orthorhombic HIO3 (P212121) by r2SCAN+D4 => cell volume V 244.0 Å³, number of atoms in the cell 20
monoclinic CsK4 (C2/m) by DFT-PBE => cell volume V 815.9 Å³, number of formula units Z 2
Hf2Nb4B3C2 (C2) by PET-OMat-S (machine-learned potential) => cell volume V 295.3 Å³, number of formula units Z 2
tetragonal SrCaSnPbO6 (I-4) by vdW-DF-cx => cell volume V (20 atoms) 279.8 Å³